We ran DFT (PBEsol) on In4NPAs2 (Cm, no. 8) and found that its cell volume V (Z = 2) is 381.6 Å³. When TaNbAu2 (P4/mmm, no. 123) is calculated with DFT (LDA), the cell volume is 66.89 Å³, the number of atoms in the cell is 4 and the volume per atom is 16.72 Å³. We ran r2SCAN+U+rVV10 on Ni2MnCl6 (P-3m1, no. 164) and found that its cell volume V (9 atoms) is 187.7 Å³. When LiCl (F-43m) is calculated with hybrid DFT (HSE06), the cell volume V (Z = 4) is 164.7 Å³. When WMoCuPt (Pmmm, no. 47) is calculated with DFT (LDA), the unit cell volume (Z = 1) is 55.84 Å³. We ran DFT (PBEsol) on Mn2Fe3Co7 (Fmmm, no. 69) (remark: doubtful) and found that its volume of the conventional unit cell (Z = 4) is 497.4 Å³. We ran DFT (r2SCAN) on Y6InAlN8 (C2/m, no. 12) and found that its unit cell volume is 435.2 Å³ and its number of atoms in the cell is 32. When SrY4Ge3 (P-6c2, no. 188) is calculated with DFT (r2SCAN), the volume of the unit cell (16 atoms) is 424.6 Å³ and the volume per atom is 26.54 Å³. We ran PBE0 on monoclinic zirconium oxide (P2_1/c, no. 14) and found that its volume of the conventional unit cell (12 atoms) is 140.5 Å³. We ran DFT (PBEsol) on BaCuSbTe3 (P21/m) and found that its volume of the conventional unit cell is 377.9 Å³ and its number of formula units Z is 2. We ran DFT (LDA) on Li4MgZnCd2As4 (I-42m) and found that its volume of the unit cell is 444.1 Å³ and its number of formula units Z is 2. When MnCu8 (I4/mmm, no. 139) is calculated with DFT (PBEsol) (remark: not the ground state), the unit cell volume (18 atoms) is 208.4 Å³.